First-principles data

Task: estimate the r²SCAN result for AcRh$_2$Al$_5$ in Immm.
Answer: interband ε2 (0.5 eV) 55, interband ε2 (0.75 eV) 41, interband ε2 (1 eV) 36, interband ε2 (1.25 eV) 28, interband ε2 (1.5 eV) 21 and interband ε2 (2 eV) 13

Task: estimate the r²SCAN+U result for Ba$_2$MnTaO$_6$ in I4/mmm.
Answer: shear modulus 88.8 GPa, Young's modulus 222 GPa, Poisson ratio 0.25, density 7.48 g/cm³, hydrostatic bulk modulus 139 GPa and universal anisotropy index 0.44

Q: What does r²SCAN give for a (170)-oriented surface of CaIrSn$_2$ in Cmcm?
A: The surface energy is 0.87 J/m2.

Q: What does r²SCAN+SOC give for electrons in BaPd2As2 in P4/mmm (remark: The undoped crystal's own electrons and holes change the coefficient by 10 μV/K or more up to 10²¹ per cm³ at 300 K, up to 10²¹ at 600 K and up to 10²¹ at 900 K, and the second set's often at heavier doping and lower temperature too. Those values hang on the overlap, and on giving electrons and holes the same relaxation time. r2SCAN can close a real gap)?
A: The Seebeck coefficient at 900 K (doping 1e+18 per cm³) is -16 μV/K, the Seebeck coefficient at 900 K (doping 1e+19 per cm³) is -16 μV/K, the Seebeck coefficient at 900 K (doping 1e+20 per cm³) is -15 μV/K and the Seebeck coefficient at 900 K (doping 1e+21 per cm³) is -12 μV/K.

Task: estimate the r²SCAN result for a substitutionally disordered alloy of CuAl$_{0.75}$Fe$_{0.25}$S$_2$ in I$\bar{4}$2d.
Answer: mean nearest neighbour distances (Al–S) 2.26 Å and mean nearest neighbour distances (Fe–S) 2.28 Å

Task: estimate the r²SCAN result for Sr$_3$In$_2$Sn$_3$ in Cmcm.
Answer: absorption of a small sphere in water (400 to 700 nm) 13 μm²/μm³ and absorption of a small sphere in water (700 to 1350 nm) 5.0 μm²/μm³

Task: estimate the r²SCAN result for Mn$_2$Co$_2$NiPtAl$_2$ in P$\bar{4}$m2.
Answer: states at the Fermi level 0.21 per eV per atom

Q: What does HSE06+BSE give for RbMgBiCl6 in P312 (at 4.5 GPa)?
A: The binding energy of the lowest direct exciton is 0.827 eV, the energy of the lowest bright exciton is 4.104 eV, the onset of strong absorption (10 per μm) is 3.951 eV, the reflectance at 589 nm is 12.30 % and the refractive index at 589 nm is 2.080.

Q: What does r²SCAN give for CdZnS$_2$ in Cm?
A: The nearest neighbours (Zn–S) is 2.33 Å and the nearest neighbours (Cd–S) is 2.53 Å.

Q: What does r²SCAN+rVV10 give for HfSeS in P3m1?
A: The field gradient Vzz (Hf) is -2.75 ×10²¹ V/m², the field gradient's asymmetry (Hf) is 0.00, the quadrupole coupling size (Hf) is 224 MHz, the highest NQR line (Hf) is 48.0 MHz, the field gradient Vzz (Se) is -1.02 ×10²¹ V/m² and the field gradient's asymmetry (Se) is 0.00.

Task: estimate the r²SCAN result for YCo$_5$Ga$_7$ in Imm2.
Answer: magnetisation 0.41 T and spin polarisation at Fermi level -34 %

Task: estimate the r²SCAN result for a (100)-oriented surface of TaSiAs in P4/nmm (outermost layer TaSiAs, subsurface TaSiAs).
Answer: tensile surface stress averaged over directions 0.9 N/m

Q: What does r²SCAN give for Hf4AlC2S in P-6m2?
A: The superconducting temperature at other mu star (0.10) is 0.00 K and the superconducting temperature at other mu star (0.16) is 0.00 K.

Q: What does r²SCAN give for CrPdAu$_2$ in P4/mmm?
A: The log moment slope with log volume is 0.33 and the hydrostatic bulk modulus is 146 GPa.

Task: estimate the DD-RSH-CAM with spin-orbit coupling result for Li$_2$ZnSnS$_4$ in Pmn2$_1$.
Answer: calculated excess of the least direct gap over the band gap by DD-RSH-CAM 0.00 eV

Task: estimate the r²SCAN result for Y$_2$IrPdIn$_4$ in Amm2.
Answer: elastic constant (C11) 116 GPa, elastic constant (C12) 96.4 GPa, elastic constant (C13) 70.3 GPa, elastic constant (C22) 144 GPa, elastic constant (C23) 73.1 GPa and elastic constant (C33) 142 GPa

Task: estimate the r²SCAN+rVV10 shifted to the HSE06 gap result for KOsONCl$_5$ in P2$_1$/m.
Answer: calculated onset above band gap 0.00 eV, onset of direct absorption at 10 per μm 2.05 eV and efficiency of an ideal solar cell 0.5 μm thick by direct absorption 21.6 %

Q: What does MS-B86bl give for PtAu$_2$AgIn$_2$ in R3m?
A: The density of states within about 0.2 eV of the Fermi level is 0.387 states/eV per atom.

Q: What does r²SCAN give for a (001)-oriented surface of BaNi$_2$S$_4$ in P2$_1$/m (outermost layer half a plane of BaS, subsurface S, from the bulk band edges)?
A: The surface ionization energy is 4.36 eV.

Task: estimate the r²SCAN+U result for Pr2NiO4 in P42/ncm (at 300 K).
Answer: median free path (heat carriers) 16 nm, median speed (heat carriers) 2.9 km/s and median lifetime (heat carriers) 5.2 ps

Q: What does r²SCAN give for Ca$_4$Pt in I4$_1$/amd?
A: The states at the Fermi level per eV per atom of its element (Ca 3d) is 0.43 and the states at the Fermi level per eV per atom of its element (Pt 5d) is 0.069.

Q: What does r²SCAN with HSE06 band edges give for O vacancy in wurtzite BeO in P63mc (remark: further charges may be stable)?
A: The transition level above valence band (+2/+1) is 4.07 eV, the transition level below conduction band (+2/+1) is 5.51 eV, the transition level above valence band (+1/0) is 4.24 eV, the transition level below conduction band (+1/0) is 5.34 eV, the transition level above valence band (0/-2) is 8.51 eV and the transition level below conduction band (0/-2) is 1.07 eV.

Task: estimate the r²SCAN+rVV10 result for Cs$_2$LaNpSe$_4$ in P$\bar{3}$m1.
Answer: magnetisation 0.17 T

Task: estimate the HSEsol result for DyAgTe$_2$ in P$\bar{4}$2$_1$m.
Answer: energy of formation -1.11 eV/atom